Crystal; Space group; Method; Remark; Result
HfO2; Pnma; DFT (PBEsol); doubtful: two programs disagree under PBEsol; "unit cell volume (Z = 4) 137.6 Å³; volume per atom 11.47 Å³"
tetragonal HfO₈Zr₃; P-4m2; DFT (PBEsol); -; "unit cell volume 132.2 Å³; number of formula units Z 1"
rhombohedral SSc₂Te; R3m; DFT (LDA); -; "unit cell volume (hexagonal axes, 12 atoms) 236.5 Å³; volume per atom 19.71 Å³"
RbSrCd4; Pmma; DFT (r2SCAN); -; unit cell volume (12 atoms) 374.3 Å³
cubic AgCl₆Cs₂Y; Fm-3m; AM05; -; "unit cell volume (40 atoms) 1222 Å³; volume per atom 30.55 Å³"
Mn2Ta2O7; C2/m; DFT (PBEsol); not the ground state; unit cell volume (22 atoms) 307.3 Å³
monoclinic TiW₃; C2/m; DFT (PBEsol); -; unit cell volume (16 atoms) 249.5 Å³
orthorhombic Ba₂O₆SnTi; Pmm2; rigid-ion Morse (force field); doubtful; "unit cell volume 134.4 Å³; number of formula units Z 1"